DFT results

Within PBEsol+DMFT, monoclinic Mo2N3 in Cm, #8 is found to have an electronic heat capacity coefficient γ of 0.465 mJ/(mol K²). trigonal LaMgNi2Ga2 in P-3m1, #164 (under 9 GPa) was studied in PBEsol+DMFT, where its electronic heat capacity coefficient γ equals 8.880 mJ/(mol K²). hexagonal Zr4NiGaN2 in P-6m2, #187 was studied in PBEsol+DMFT, where its electronic heat capacity coefficient γ equals 18.840 mJ/(mol K²). Within PBEsol+DMFT, Ti2Ru3Ni2Al3 in P4mm is found to have an electronic heat capacity coefficient γ of 8.21 mJ/(mol K²). Within PBEsol+DMFT, the tetragonal Hf4Mn (110) surface in I4/m, #87 (10.9 Å thick film) is found to have an electronic heat capacity coefficient γ of 16.165 mJ/(mol K²). Within PBEsol+DMFT, cubic PdCl2 (palladous chloride) in Pa-3, #205 is found to have an electronic heat capacity coefficient γ of 8.337 mJ/(mol K²). orthorhombic Ti2Au2Al3Ga in Fmmm, #69 was studied in PBEsol+DMFT, where its electronic heat capacity coefficient γ equals 10.256 mJ/(mol K²). trigonal Hf3VC2Si2 in P3m1, #156 was studied in PBEsol+DMFT, where its electronic heat capacity coefficient γ equals 17.320 mJ/(mol K²). Ti2TaSiGe5 in C2 was studied in PBEsol+DMFT, where its electronic heat capacity coefficient γ equals 7.218 mJ/(mol K²). Within PBEsol+DMFT, rhombohedral Sc2TiN2 in R-3m, #166 (with the lattice vectors of Sc2ZrN2) is found to have an electronic heat capacity coefficient γ of 4.640 mJ/(mol K²). hexagonal Ti6CuP2 in P-62m, #189 was studied in PBEsol+DMFT, where its electronic heat capacity coefficient γ equals 20.448 mJ/(mol K²). the cubic PdAsS (001) surface in P2_13, #198 (5.9 Å thick film) was studied in PBEsol+DMFT, where its electronic heat capacity coefficient γ equals 2.517 mJ/(mol K²).